| formula | space group | case | theory | remark | result | experiment |
|---|---|---|---|---|---|---|
| Zr(0001) deposited on Ca-ended orthorhombic perovskite-structured CaZrO3(010) | - | - | r2SCAN+rVV10 with HSE06 band edges | - | electron barrier height 0.73 eV | - |
| trigonal LaYIrO6 | P-31c | - | r2SCAN shifted to the HSE06 gap | - | ordinary refractive index at 589 nm 2.92; refractive index n in the crystallographic c direction at λ = 589 nm 2.89 | - |
| monoclinic Gd(SO3)F | P21/m | - | r2SCAN meta-GGA | - | paramagnetic Curie–Weiss temperature -1.0 K | - |
| triclinic TlTcHBr6 | P1 | - | r2SCAN+rVV10 | - | electric field gradient Vzz at H 0.59 ×10²¹ V/m²; ηQ(H) 0.17; H quadrupolar coupling magnitude 0.041 MHz; highest-frequency H NQR line 0.033 MHz | - |
| tetragonal Pd4Pt4In | I4/mmm | - | r2SCAN meta-GGA | - | small-sphere absorption in water over the 400–700 nm range 16 μm²/μm³; small-sphere absorption in water over the 700–1350 nm range 2.9 μm²/μm³ | - |
| triclinic Sc5P2 | P-1 | - | r2SCAN meta-GGA | - | average atomic basin volume of scandium from Bader analysis 16.7 Å³; average atomic basin volume of phosphorus from Bader analysis 29.5 Å³ | - |
| corundum-type gallium sesquioxide | - | - | r2SCAN+rVV10 | - | formation energy from the elements -2.14 eV/atom | Ga2O3 (C2/m): formation enthalpy = -1080 kJ/mol (298 K) |
| orthorhombic Ga5N3O3 | Pmm2 | on the lattice of Al5N3O3 | GW (G0W0 from r2SCAN) | - | calculated min. direct gap 3.822 eV | - |
| tetragonal MgAu6Sb | P4/mmm | - | r2SCAN meta-GGA | elastically unstable | calculated density 14.9 g/cc | - |
| orthorhombic La3Sb2Se | Fddd | - | r2SCAN+rVV10 | - | mean atomic volume 32.5 Å^3/atom | - |
| hexagonal Co2Al5 | P63/mmc | dilute-limit Si incorporation | r2SCAN meta-GGA | it replaces Al; with a chemical potential of -0.24 eV for the replaced atom | heat of solution ΔH_sol from the pure element -0.14 eV | - |
| rhombohedral Mg3Pd4Sb | R-3m | - | r2SCAN meta-GGA | - | distance between the nearest magnesium and palladium atoms 2.70 Å; distance between the nearest palladium and antimony atoms 2.78 Å | - |
| CsAgAu2Se2 | C2/m | - | r2SCAN+rVV10 | - | b-axis electron effective mass 0.28 m0; effective electron mass at 15° to the ab-plane normal 0.39 m0; electron effective mass at 15° from the a axis 0.70 m0 | - |
| rhombohedral Ga4AlAsSb4 | R3m | Cd substituting for Al (CdAl), 1 in 4 | DFT (PBEsol) | - | average DOS within approximately ±0.4 eV of the Fermi level 0.136 states/eV per atom | - |
| AgGa8Al5 | I-4 | - | r2SCAN meta-GGA | - | reflectance at 450 nm 80 %; reflectance at 550 nm 79 %; reflectance at 633 nm 78 %; reflectance at 650 nm 78 % | - |
| trigonal BaSrNiF6 | P-31c | - | r2SCAN+U | has imaginary modes; without LO-TO splitting | maximum zone-center phonon frequency (no LO-TO splitting) 436 cm-1 | - |